Q: What does r2SCAN+rVV10 give for a film of Ir(111) on GaPO4(01−12)?
A: The interfacial separation is 2.09 Å.

Task: estimate the PBEsol result for MnIr5Al4 (space group P4/mmm).
Answer: cell volume per atom 13.4 Å^3/atom

Task: estimate the r2SCAN+rVV10 result for Rb2PtSe2 (space group Immm).
Answer: shear modulus μ 17.5 GPa, E-modulus 44.9 GPa, Poisson ratio 0.29, mass per unit volume 6.06 g/cm^3, inverse volume compressibility 33.0 GPa and A^U 1.8

Q: What does r2SCAN give for Sc3MgRh4 (space group No. 166)?
A: The plasma frequency is 5.02 eV, the vF,rms is 7.26 ×10⁵ m/s, the ρλ is 14.8 ×10⁻¹⁶ Ω m², the lowest free-carrier plasma energy is 5.00 eV, the ωp,max is 5.05 eV and the ρλ along the most favorable axis is 14.7 ×10⁻¹⁶ Ω m².

Task: estimate the r2SCAN result for ordered Hf3In0.5Al0.5 (space group No. 123).
Answer: interband imaginary permittivity ε″ at 3 eV 15 and interband imaginary permittivity ε″ at 5 eV 7.0

Q: What does r2SCAN+rVV10 with HSE06 band edges give for orthorhombic LaScO3(001) on cubic SrZrO3(110)?
A: The VBM of the film relative to the substrate is 0.10 eV and the CBM of the film relative to the substrate is 1.09 eV.

Task: estimate the r2SCAN result for CrFe2SnC (space group No. 12).
Answer: stiffness coefficient c46 6.9 GPa

Task: estimate the HSE06 + spin-orbit coupling result for the junction between AlAs1−xPx (x = 0.125) and Al0.5625Ga0.4375As0.875P0.125 on GaAs(001).
Answer: CBM of the second layer relative to the first layer 0.223 eV, VBM of the first layer relative to the second layer -0.259 eV, calculated energy gap of the first layer 1.974 eV and calculated energy gap of the second layer 1.937 eV

Q: What does r2SCAN give for LiNdGeO4 (space group No. 60) (remark: 4f levels left out)?
A: The E_above_hull is 0.0 meV atom⁻¹ and the mass per unit volume is 5.80 g/cm^3.

Q: What does AM05 give for CdAlGaS2Te2 (space group C2) (remark: doubtful: it includes the strain energy of another functional's geometry)?
A: The formation energy per atom is -0.54 eV/atom.

Task: estimate the r2SCAN+DMFT at 600 K with a fixed double counting, paramagnetic result for Ti4Ta2C5 (space group No. 12).
Answer: charge gap of the paramagnetic DMFT solution 0.0 eV, m*/m_band (DMFT) 1.08, coefficient of the T-linear electronic heat capacity per formula unit in DMFT 8.3 mJ/(mol K²), equal-time local moment from DMFT 1.508 μB and DMFT persistent local moment 0.04 μB

Task: estimate the r2SCAN result for NaAl(PO4)F (space group No. 15).
Answer: formation energy per atom -2.94 eV/atom

Q: What does LDA give for K4H2ClBr (space group P2/m) (at 8 GPa)?
A: The cell volume per atom is 19.7 Å^3/atom.

Q: What does r2SCAN give for In6AsN5 (space group No. 157)?
A: The elastic stiffness coefficient c44 is 42.06 GPa, the Poisson's ratio (Hill) is 0.321, the hardness (Vickers, empirical estimate) is 7.299 GPa, the polycrystalline longitudinal elastic wave velocity vl is 5.233 km/s, the transverse sound velocity vt of the polycrystalline aggregate is 2.688 km/s and the elastic-constant Debye temperature TD is 346.9 K.

Q: What does HSE06 + spin-orbit coupling give for conduction-band electrons in lithium ethanethiolate (space group No. 14)?
A: The Seebeck coefficient S at T = 900 K and doping concentration 1e+18 cm⁻³ is -630 μV/K, the Seebeck coefficient S at T = 900 K and doping concentration 1e+19 cm⁻³ is -432 μV/K, the Seebeck coefficient S at T = 900 K and doping concentration 1e+20 cm⁻³ is -240 μV/K and the Seebeck coefficient S at T = 900 K and doping concentration 1e+21 cm⁻³ is -82 μV/K.

Task: estimate the r2SCAN+rVV10 result for a tetragonal Mo3B2(100)/orthorhombic TiSi(001) stack.
Answer: W_sep 4.11 J/m2, minimum atom–atom distance between film and substrate 2.09 Å and contact potential difference (CPD) -0.149 eV

Task: estimate the r2SCAN result for Ir2MoSi (space group No. 123).
Answer: interband imaginary permittivity ε″ at 3 eV 25 and interband imaginary permittivity ε″ at 5 eV 12

Q: What does r2SCAN with hybrid band edges give for amorphous In0.6Zn0.4O1.3 on GaN (remark: a learned potential made the glass)?
A: The VBM of the semiconductor relative to the insulator is 0.678 eV.

Task: estimate the r2SCAN result for LaYGe2 (space group No. 26).
Answer: net magnetization 0.030 T and spin polarization at the Fermi level -3 %

Q: What does r2SCAN give for ordered Ta0.5Nb0.5As0.5Sb0.5 (space group No. 7)?
A: The formation energy per atom is -0.34 eV/atom.

Task: estimate the r2SCAN+rVV10 result for Sr2ScPaS6 (space group No. 14).
Answer: shortest Sc–S distance 2.56 Å, shortest Pa–S distance 2.62 Å and shortest Sr–S distance 2.97 Å

Task: estimate the r2SCAN+rVV10 result for Ce(IO3)4 (space group No. 86).
Answer: O 2p PDOS per atom integrated over occupied states 4.8 and normalized first moment of the occupied O 2p projected density of states about the VBM -2.04 eV

Task: estimate the r2SCAN result for CaMgRh (space group Pnma) (remark: metallic, and in good metals electrons carry most of the heat).
Answer: bulk/shear modulus ratio 2.07, longitudinal wave velocity 4.83 km/s, transverse acoustic velocity 2.62 km/s, Debye velocity 2.92 km/s, Debye temperature TD 315 K and glass limit of κ_lat 0.74 W/(m K)

Task: estimate the HSE06 result for marcasite LiO2 (space group Pnnm).
Answer: largest absolute integrated magnetization in any O atomic sphere 0.29 μB